Computed values

Formula; Space group; Method; Unit cell volume [Å³]; Number of formula units Z
ScBiS2 (scandium bismuth sulfide); C2/c; MACE-MPA-0 (machine-learned potential); 403.6; 4